First-principles data

Within r2SCAN+rVV10, the barium bismuth arsenide Ba6Bi3As (P21/c, monoclinic) is found to have a unit cell volume (Z = 2) of 941.4 Å³.

Within PET-OMat-S (machine-learned potential), intermetallic MnFePd2 (I-4m2, tetragonal) (remark: not the ground state) is found to have a unit cell volume of 115.4 Å³ and a number of formula units Z of 2.

hexaiodobenzene (periodobenzene) was studied in r2SCAN+D3(BJ)-ATM, where its unit cell volume equals 616.2 Å³, its number of formula units Z equals 2 and its volume per atom equals 25.68 Å³.

intermetallic Mg2YCo2 (I4/mmm, tetragonal) was studied in AM05, where its unit cell volume equals 176.4 Å³ and its number of formula units Z equals 2.

Within r²SCAN, In2AlPSbAs (Pm) is found to have a unit cell volume (Z = 2) of 331.8 Å³.

intermetallic MgScInGa (Pmmm, orthorhombic) was studied in HSE, where its unit cell volume equals 80.16 Å³ and its number of formula units Z equals 1.

AlTe (C2/m) was studied in rMS-RPBEl, where its unit cell volume equals 98.87 Å³ and its number of atoms in the cell equals 4.

Within r²SCAN, intermetallic Yb4Cu2Sn5 (Pmmn, orthorhombic) is found to have a unit cell volume of 535.7 Å³, a number of formula units Z of 2 and a volume per atom of 24.35 Å³.

Within r²SCAN, intermetallic V2NiAl (P4/mmm, tetragonal) is found to have a unit cell volume (Z = 1) of 51.64 Å³.

lithium hexafluorohafnate (P-31m, trigonal) was studied in r²SCAN, where its unit cell volume (Z = 1) equals 97.73 Å³.

HfCo4Pt (F-43m) was studied in SevenNet-l3i5 (machine-learned potential), where its unit cell volume equals 310.9 Å³ and its number of atoms in the cell equals 24.

AlVTe2O8 (P21/c, monoclinic) was studied in B3LYP, where its unit cell volume equals 685.4 Å³ and its number of formula units Z equals 4.

the indium aluminum arsenide In2AlAs3 (Cm, monoclinic) was studied in GGA-PBEsol, where its unit cell volume equals 314.1 Å³ and its number of atoms in the cell equals 12.

Li3LaSb2 (P-3m1) was studied in optB88-vdW, where its unit cell volume equals 139.8 Å³ and its number of atoms in the cell equals 6.

RbCsMgBr2Cl2 (I4mm) was studied in vdW-DF2, where its unit cell volume equals 475.1 Å³ and its number of atoms in the cell equals 14.

Within GFN1-xTB (tight binding), platinum disulphide (Pa-3, cubic) is found to have a unit cell volume of 213.5 Å³ and a number of atoms in the cell of 12.